Simulation summary

r2SCAN predicts that SrPd2As2 in I4/mmm has a density of 7.52 g/cm³, an E_coh per atom of 3.99 eV/atom and a D(EF) of 0.37 per eV per atom.
GFN1-xTB (tight binding) predicts that diamond cubic Sn (-3% biaxial strain in the (001) plane) has a lowest zone-center optical phonon frequency (negative if imaginary) of 213.3 cm-1.